Pa6NpN12 [R-3] / DFT-r2SCAN (remark: without LO-TO splitting) / highest zone-center phonon 709 cm-1
Ag2BeSiS4 [I-4], S_Si, in the growth regime where the defect forms most readily / r²SCAN with HSE06 band edges / formation energy with Fermi level in mid gap 2.43 eV
SnMoO4 [Pnna] / DFT-r2SCAN / magnetic moment 0.00 μB/atom
C9H10NO9Sm [P-1] / r²SCAN+rVV10 / elastic constant (C24) -0.6 GPa / elastic constant (C25) 2.7 GPa / elastic constant (C26) 1.4 GPa / elastic constant (C34) -2.6 GPa / elastic constant (C35) 18.1 GPa / elastic constant (C36) -1.3 GPa
Mg2PdGa [P63/mmc] / DFT-r2SCAN / interband ε2 (3 eV) 14 / interband ε2 (5 eV) 4.7
Sr2IrAuC [P4/mmm] / DFT-r2SCAN / permittivity at 633 nm (ε1) 0.63 / permittivity at 633 nm (ε2) 15
Sr3Bi2V3O14 [P-1] / DFT-r2SCAN / elastic constant (C44) 19.7 GPa / elastic constant (C55) 34.5 GPa / elastic constant (C66) 27.4 GPa / elastic constant (C14) -0.6 GPa / elastic constant (C15) 1.3 GPa / elastic constant (C16) 1.9 GPa
a-Hf0.51Al0.26Ti0.23O1.87 / r²SCAN+rVV10 (remark: a learned potential made the glass) / density 6.79 g/cm³
HfZrCS [P63mc] / DFT-PBEsol / elastic constant C33 346.4 GPa / elastic constant C44 159.5 GPa / Poisson's ratio (Hill average) 0.216 / longitudinal speed of sound in a polycrystal 6.378 km/s / transverse speed of sound in a polycrystal 3.838 km/s / elastic Debye temperature 515.2 K
NaCl-type stannous sulfide / DFT-r2SCAN / bulk over shear modulus 1.75 / longitudinal sound speed 4.49 km/s / transverse sound speed 2.56 km/s / mean sound speed 2.84 km/s / Debye temperature 291 K / minimum lattice thermal conductivity 0.63 W/(m K) [experiment: SnS (Pnma): longitudinal speed of sound = 3715 m/s (ultrasonic pulse echo), transverse speed of sound = 1701 m/s (ultrasonic pulse echo); SnS (orthorhombic layer, Pnma): Debye temperature = 300 K (calorimetric, three-dimensional Debye fit over narrow temperature range)]
LaGaAl [Amm2] / rVV10 (remark: doubtful: it includes the strain energy of another functional's geometry) / formation energy -0.58 eV/atom
La3PtCu [P-1] / DFT-r2SCAN / magnetisation 0.021 T / spin polarisation at Fermi level 19 %
Cu2HgSiTeS3(110) slab [Cm], top layer half a plane of Hg, then Te, from the bulk band edges / DFT-HSE06 / surface electron affinity 3.80 eV
ScCo2As2 [P4/nmm] / DFT-r2SCAN / electrons per atom (filled shells, As 4p) 3.7 / band centre from the Fermi level (filled shells, As 4p) -4.79 eV
HfSnS3 [Pnma], S_Sn, in the growth regime where the defect forms most readily / r²SCAN+rVV10 with HSE06 band edges (remark: further charges may be stable) / formation energy with Fermi level in mid gap 2.18 eV
Sc13In2 [P-1] / DFT-r2SCAN / formation energy -0.13 eV/atom